* CsTlGe₂Br₆ (Fm3̄m, no. 225): HSEsol magnetic moment per formula unit 0.00 μB
* LaReFe₉Co₂ (Imm2, no. 44): DFT (PBE) (remark: another spin order may be lower) total magnetic moment 21.37 μB/formula unit
* HfZrCoSi2 (C2/m): r2SCAN meta-GGA net magnetic moment 0.00 μB per formula unit
* IrNi₂Cu (Pmmm, no. 47): SCAN (remark: another spin order may be lower) magnetic moment per formula unit 1.06 μB
* NbPb₈Se (P3m1, no. 156): r2SCAN meta-GGA total spin moment per formula unit 0.00 μB
* LiCaPdF₆ (P4₂nm, no. 102): r2SCAN meta-GGA total magnetization 1.00 μB per formula unit
* Ti₃TaO₈ (Immm, no. 71): r2SCAN meta-GGA (remark: another spin order may be lower) magnetic moment 0.99 μB/formula unit
* TiSnO₄ (I4₁md, no. 109): r2SCAN+rVV10 magnetic moment per formula unit 0.00 μB